Computed values

crystal, symmetry, system, method, remark, result
orthorhombic ordered Ta1.75Nb0.25W, "Immm, no. 71", -, r²SCAN+rVV10, -, rigidity modulus 71 GPa; E-modulus 194 GPa
orthorhombic Mg2MnSe3 (magnesium manganese selenide), "Imm2, no. 44", -, PBEsol, not the ground state, magnetic moment 0.8 μ_B/atom
monoclinic Fe3NiP4 (iron nickel phosphide), "Pm, no. 6", -, "r²SCAN, harmonic", -, "highest phonon frequency calculated with r2SCAN 446 cm^-1; lowest cell-doubling phonon frequency (r2SCAN, negative if imaginary) 116 cm^-1; first phonon band gap edge ratio from r2SCAN (upper/lower, 1 when there is no gap) 1; harmonic ρc_v(298 K) from r2SCAN 3.061 MJ/(m³·K)"
Y3GaN, Pm-3m, +1.6% uniaxial strain along [001], LDA, -, mean atomic volume 20 A^3/atom
Bi3Ni18AsS16, I4/mmm, -, r²SCAN, -, interband contribution to ε2 at 0.5 eV 77; interband contribution to ε2 at 0.75 eV 51; interband contribution to ε2 at 1 eV 38; interband contribution to ε2 at 1.25 eV 30; interband contribution to ε2 at 1.5 eV 23; interband contribution to ε2 at 2 eV 23
monoclinic BaIn2P2 (barium indium phosphide), "P21/m, no. 11", free holes, r²SCAN with spin–orbit coupling, "The undoped crystal's own electrons and holes change the coefficient by 10 μV/K or more up to 10¹⁹ per cm³ at 900 K, and the second set's often at heavier doping and lower temperature too. Those values hang on the gap, and on giving electrons and holes the same relaxation time. r2SCAN usually makes a gap too narrow. HSE06 gives these bands a gap of 0.96 eV", "S (600 K, doping 1e+18 cm⁻³) 563 μV/K; S (600 K, doping 1e+19 cm⁻³) 373 μV/K; S (600 K, doping 1e+20 cm⁻³) 188 μV/K; S (600 K, doping 1e+21 cm⁻³) 46 μV/K"
tetragonal Sm2O2Te (102)/PbFCl-type NdSF (001) interface, -, -, r²SCAN+rVV10, -, work per unit area to separate the interface into two free surfaces 0.92 J/m^2; minimum distance across the interface d_min 2.40 Å; dipole potential step across the interface -1.36 eV
tetragonal BeCdSn2As4 (beryllium cadmium tin arsenide), "I-42m, no. 121", -, r²SCAN+rVV10, -, in-plane electron effective mass m*ab 0.12 m_0; electron effective mass me* along the c direction 0.14 m_0
tetragonal intermetallic Ca2Pt3ZnAl4, "P-4m2, no. 115", -, r²SCAN, -, ρλ along the worst axis 27.9 ×10⁻¹⁶ Ω m²
Hf2ZrVZn2Ga2, C222, -, HISS, -, mean atomic volume 17 A^3/atom
tetragonal potassium azide, -, conduction electrons, r²SCAN with spin–orbit coupling, -, maximum power factor divided by relaxation time at 300 K 8.0 ×10¹⁰ W/(m K² s); maximum power factor divided by relaxation time at 600 K 27 ×10¹⁰ W/(m K² s); maximum power factor divided by relaxation time at 900 K 43 ×10¹⁰ W/(m K² s)
tetragonal intermetallic Y2Pt4ZnAl3, "P-4m2, no. 115", -, r²SCAN, -, optical reflectivity R at 450 nm 40 %; optical reflectivity R at 550 nm 59 %; optical reflectivity R at 633 nm 63 %; optical reflectivity R at 650 nm 63 %
CsCl-type ruthenium monosilicide, "Pm-3m, no. 221", uniaxial [111] strain of -3.6%, vdW-DF-cx, -, lowest optical phonon frequency at Γ (imaginary shown as negative) 195.5 cm^-1
monoclinic Ag2CdSnSe2S2, "C2, no. 5", -, r²SCAN, -, Fröhlich α for holes 0.67; dimensionless Fröhlich coupling strength for conduction electrons 0.25
orthorhombic intermetallic MgInSn2, "Cmcm, no. 63", -, r²SCAN, -, σ_abs/V for a small spherical nanoparticle in water at λ = 400–700 nm 6.9 μm²/μm³; σ_abs/V for a small spherical nanoparticle in water at λ = 700–1350 nm 2.6 μm²/μm³
rhombohedral tricalcium uranate, "R-3, no. 148", -, r²SCAN, -, electron effective mass me* along the c direction 50 m_0